According to r2SCAN+rVV10, SiO₂(001) (P4₁2₁2) grown on cubic Ni(100) (remark: this method missed its lab check) has a static permittivity of the film's bulk crystal along the normal of 3.85 and an electronic permittivity of the film's bulk crystal along the normal of 2.24.
At the r2SCAN+rVV10 level, P-1 HfZrO4(110) on Fm-3m Au(100) (remark: this method missed its lab check) shows a static permittivity of the film's bulk crystal along the normal of 20.2 and an electronic permittivity of the film's bulk crystal along the normal of 4.84.
According to r2SCAN+rVV10, cubic BaF₂(111) grown on cubic Ni(111) (remark: this method missed its lab check) has a static permittivity of the film's bulk crystal along the normal of 7.33 and an electronic permittivity of the film's bulk crystal along the normal of 2.30.